VTe4 (vanadium telluride) in #124, (110) facet | band alignment (HSE06, as a correction to r²SCAN+rVV10) | lower of the electron and hole barrier heights from silicon calculated with HSE06 -0.90 eV | HSE06 hole injection barrier from silicon at the most stable surface -0.90 eV | electron barrier height Φ_e from Si at the most stable surface calculated with HSE06 0.01 eV